Simulation summary

r2SCAN meta-GGA run on Na2Al2SnS6 (sodium aluminum tin sulfide) in C2/m, #12 finished: m_e* = 0.84 mₑ